First-principles data

| compound | symmetry | functional | remark | total spin moment per formula unit [μB] |
|---|---|---|---|---|
| AgCu15Mo8O32 | C2, monoclinic | r²SCANh | - | 0.00 |
| Mn3FeCo4 | Pmmm, orthorhombic | GGA-PBEsol | another spin order may be lower | 16.81 |
| Th2N2S | P-3m1 | r²SCANh | - | 0.00 |
| KCuSe | P63/mmc, hexagonal | HSE | - | 0.00 |
| SmTlTe2 | R-3m | GGA-PBEsol | other calculations of this phase find no net moment | 5.20 |
| Na3P | Fm-3m | r²SCAN | - | 0.00 |
| Ga2TeS | P-6m2, hexagonal | r²SCAN+rVV10 | - | 0.00 |
| FeCoB | Ima2, orthorhombic | MS-PBEl | - | 3.52 |
| C14 ScFe2 | P63/mmc, hexagonal | revTPSS | - | 2.68 |
| YCoHfN3 | Pmmn | r²SCAN | the magnetic order is undecided | 1.06 |
| Y2ZrO5 | C2/c | r²SCAN | - | 0.00 |
| Cs3BP2 | Immm, orthorhombic | GGA-PBE | - | 0.00 |
| Mg3Sc4Ir | P4/mmm, tetragonal | PBEsol+SOC | doubtful | 0.12 |
| SbCl | P21/m, monoclinic | r²SCAN+D4 | - | 0.00 |
| RaLa2Al2O7 | I4/mmm | HSE | - | 0.00 |
| ZrSiO4 | I41/amd | r²SCAN+rVV10 | - | 0.00 |
| ErZr3Ir2 | Fd-3m | r²SCAN | 4f moments left out | 0.00 |
| NpNiGa5 | P4/mmm, tetragonal | r²SCAN | - | 0.00 |
| DyCuSi | P63/mmc | HSE | other calculations of this phase find no net moment | 5.09 |
| SrPtN | P42/mmc, tetragonal | r²SCAN | - | 0.00 |
| FrBiF6 | Fm-3m, cubic | r²SCAN | - | 0.00 |
| Ba2AuAs | R-3m, rhombohedral | r²SCAN+rVV10 | - | 0.00 |
| anti-ThCr2Si2-type La2BiO2 | - | r²SCAN | - | 0.00 |
| La2Cu3O6 | Cmmm, orthorhombic | r²SCAN+U+rVV10 | - | 0.00 |